## rhombohedral Cs3S8SnU3 (R-3m, #166)
r2SCAN+rVV10 results
states at Fermi level with spin-orbit coupling: 0.29 per eV per atom

## trigonal CdIInO6 (P-31c, #163)
r²SCAN results
quadrupole coupling size (O): 8.73 MHz
highest NQR line (O): 2.45 MHz

## tetragonal tungsten oxide tetrafluoride (WOF4) (I4, #79), antisite F on the O sublattice
r2SCAN+rVV10 with HSE06 band edges results
remark: further charges may be stable; Its formation energy is below zero at every Fermi level, so either the crystal takes up this defect in bulk, or a competing phase that would limit it isn't listed
transition level above valence band (+1/0): 3.46 eV
transition level below conduction band (+1/0): 2.82 eV

## triclinic BaF8MgZn2 (P-1, #2), hole-type charge carriers
HSE06 + SOC results
Seebeck coefficient at 300 K (doping 1e+18 per cm³): 722 μV/K
Seebeck coefficient at 300 K (doping 1e+19 per cm³): 524 μV/K
Seebeck coefficient at 300 K (doping 1e+20 per cm³): 329 μV/K
Seebeck coefficient at 300 K (doping 1e+21 per cm³): 156 μV/K

## orthorhombic Co4HfNbSi4 (Cmmm, #65), uniaxial strain ε = +2.4% along [100]
HSE results
density of states within about 0.2 eV of the Fermi level: 0.308 states/eV per atom
energy relative to the unstrained cell: 8.188 meV/atom
uniaxial stress, positive in tension: 8.347 GPa

## Ba3(SeO3)2I2 (C2/c)
r²SCAN results
theoretical least direct gap: 4.58 eV
theoretical band gap with spin-orbit coupling: 4.33 eV

## cubic CaIrP (P2_13, #198)
r²SCAN results
density: 7.40 g/cm³
energy above competing phases: -92 meV/atom
cohesive energy: 5.33 eV/atom
states at Fermi level: 0.19 per eV per atom

## monoclinic cobalt(IV) oxide (CoO2) (C2/m, #12), (001) face, top layer O, then Co, from the bulk band edges
r2SCAN+U+rVV10 results
surface ionization energy: 8.52 eV

## monoclinic BaIrY3 (P2_1/m, #11)
r²SCAN results
field gradient Vzz (Ba): -11.7 ×10²¹ V/m²
quadrupole coupling size (Ba): 66.5 MHz
highest NQR line (Ba): 35.9 MHz

## orthorhombic O7Ta2V (Cmmm, #65)
r2SCAN+U+rVV10 results
volume: 12.4 Å³/atom

## Ba3In2Sn3 (Cmcm)
r²SCAN results
nearest neighbours (In–Sn): 2.99 Å
nearest neighbours (Ba–Sn): 3.44 Å
nearest neighbours (Ba–In): 3.59 Å

## triclinic Br6Cl2Fe2In (P1, #1)
r2SCAN+U+rVV10 results
hole mass (along a): 2.2 m_e